Computed values

We ran r2SCAN meta-GGA on a (001)-oriented surface of Ga$_4$Pt$_2$Sc$_3$ (space group C2/m, No. 12) (outermost layer Ga, subsurface Sc) and found that its surface energy σ is 1.38 J/m².
We ran r2SCAN meta-GGA on Ga4AlN2As3 (space group Imm2) and found that its G$_H$ is 60.56 GPa, its VRH Young's modulus is 152.4 GPa, its Poisson's ratio from the Hill-averaged bulk and shear moduli is 0.258, its empirically predicted hardness H$_V$ is 9.145 GPa and its longitudinal sound speed in the polycrystalline material is 5.886 km s⁻¹.
We ran r2SCAN+rVV10 on As$_4$Ba$_2$LaPa (space group P2/m, No. 10) and found that its hole effective mass at 14° from [101] is 0.27 m_0, its m$_h$* along b is 0.51 m_0 and its hole effective mass at 12° from [10$\bar{1}$] is 0.82 m_0.
When V$_{C}^{0}$ in B$_{13}$C$_2$ (space group R$\bar{3}$m, No. 166) (C-rich limit) is calculated with r2SCAN meta-GGA, the defect formation energy is 2.13 eV.
We ran r2SCAN meta-GGA on Ta2Nb3 (space group I4/mmm) (on the lattice of Ta2Mo3) and found that its density of states within about 0.2 eV of the Fermi energy is 1.276 states/eV per atom, its G$_H$ is 55.43 GPa, its VRH Young's modulus is 155.1 GPa, its elastic modulus C$_{11}$ is 354.7 GPa, its elastic modulus C$_{12}$ is 203.9 GPa and its elastic modulus C$_{13}$ is 207.6 GPa.
When LaBiO2Cl2 (space group P4mm) is calculated with r2SCAN meta-GGA, the calculated E$_{gap}$ is 2.98 eV.
We ran r2SCAN meta-GGA on AlC$_3$Sc$_3$ (space group Pnma, No. 62) and found that its conduction-band effective mass along b is 0.13 m_0, its m$_e$*[001] is 0.80 m_0 and its electron effective mass m$_e$* along the a direction is 1.3 m_0.
We ran r2SCAN+rVV10 on Cd$_5$S$_4$Te (space group R3m, No. 160) and found that its pressure derivative of the band gap is 12.2 meV/GPa, its calculated ∂E$_g$/∂(ln V) is -0.70 eV, its calculated direct band gap deformation potential ∂E$_g$,dir/∂ln V is -0.70 eV and its bulk modulus −V(∂P/∂V) is 57.3 GPa.
We ran r2SCAN+rVV10 with HSE06 band edges on I$_{Se}$ in AsGeSe (space group C2/m, No. 12) (remark: further charges may be stable) and found that its unpaired-electron count n$_{unp}$ at a net charge of +1 is 0.00 and its unpaired-electron count n$_{unp}$ at a net charge of 0 is 1.
When holes in SrIn2Se2S2 (space group Cccm) is calculated with r2SCAN + spin-orbit coupling, the Seebeck coefficient at 300 K and a carrier concentration of 1e+18 cm⁻³ is 589 μV K⁻¹, the Seebeck coefficient at 300 K and a carrier concentration of 1e+19 cm⁻³ is 392 μV K⁻¹, the Seebeck coefficient at 300 K and a carrier concentration of 1e+20 cm⁻³ is 204 μV K⁻¹ and the Seebeck coefficient at 300 K and a carrier concentration of 1e+21 cm⁻³ is 66 μV K⁻¹.
We ran rVV10 on ZrWGeS6 (space group P3m1) and found that its lowest optical-branch frequency at the BZ center (negative for an imaginary mode) is 26.24 cm-1.
We ran r2SCAN meta-GGA on A15 PtV$_3$ (space group Pm$\bar{3}$n, No. 223) and found that its density of states within about 0.2 eV of the Fermi energy is 1.321 states/eV per atom, its G$_H$ is 110.1 GPa, its VRH Young's modulus is 285.8 GPa, its elastic modulus C$_{11}$ is 432.6 GPa, its elastic modulus C$_{12}$ is 137.6 GPa and its elastic modulus C$_{44}$ is 90.39 GPa.
When Al$_7$Te$_{10}$ (space group R32, No. 155) is calculated with r2SCAN+rVV10, the ΔH$_f$ is -0.52 eV/atom.
When Y$_2$(CO$_3$)$_3$ (diyttrium tricarbonate) (space group I2$_1$3, No. 199) is calculated with r2SCAN meta-GGA, the specific heat capacity at 300 K is 0.602 J/(g K).
We ran r2SCAN+rVV10 on CaBiInCl6 (space group P-31c) and found that its principal component of the electric field gradient at the calcium site is 0.35 ×10²¹ V/m², its (V$_{xx}$ − V$_{yy}$)/V$_{zz}$ at the Ca site is 0.00, its Ca NQCC (absolute value) is 0.345 MHz, its highest Ca NQR frequency is 0.074 MHz, its principal component of the electric field gradient at the bismuth site is 2.54 ×10²¹ V/m² and its (V$_{xx}$ − V$_{yy}$)/V$_{zz}$ at the Bi site is 0.00.
When BaLi2AgZn (space group I4mm) is calculated with HSE06 hybrid DFT (remark: without LO-TO splitting), the highest optical phonon frequency at Γ is 271 cm-1.
We ran r2SCAN meta-GGA on anti-Ruddlesden-Popper I$_2$Na$_4$O and found that its rigidity modulus is 14.4 GPa, its Young's modulus of elasticity is 35.9 GPa, its Poisson's ratio ν is 0.25, its ρ is 3.50 g/cm^3, its bulk modulus −V(∂P/∂V) is 23.5 GPa and its elastic anisotropy index Aᵁ is 0.24. Experiment gives it a bulk modulus of 52 GPa (tetragonal).
When SSe$_4$Zn$_5$ (space group P3m1, No. 156) is calculated with r2SCAN meta-GGA, the energy separation between the two highest valence bands is 0.00 eV.
When Hf$_2$S$_2$Se$_4$Sn (space group P3m1, No. 156) is calculated with DFT-LDA, the calculated E$_{gap}$ is 0.24 eV.
When AgCsO$_4$Os (space group I$\bar{4}$, No. 82) is calculated with DFT (PBEsol), the lowest optical-branch frequency at the BZ center (negative for an imaginary mode) is 48.71 cm-1.
We ran r2SCAN+rVV10 on AgBr$_{12}$Pb$_5$ (space group C2/m, No. 12) and found that its occupied Br 4p band center relative to the valence band maximum is -1.74 eV.
When Ti6Si2P (space group P-62m) is calculated with r2SCAN meta-GGA, the intrinsic resistivity at 300 K is 29.1 micro-ohm cm.
When a (100)-oriented surface of Ir$_5$Li$_3$NiZn (space group P1, No. 1) is calculated with r2SCAN meta-GGA, the surface energy σ is 1.85 J/m².
We ran r2SCAN+rVV10 on Ag$_2$AuBaBr$_8$ (space group P$\bar{1}$, No. 2) and found that its principal component of the electric field gradient at the barium site is 8.38 ×10²¹ V/m², its (V$_{xx}$ − V$_{yy}$)/V$_{zz}$ at the Ba site is 0.74, its Ba NQCC (absolute value) is 47.8 MHz and its highest Ba NQR frequency is 26.0 MHz.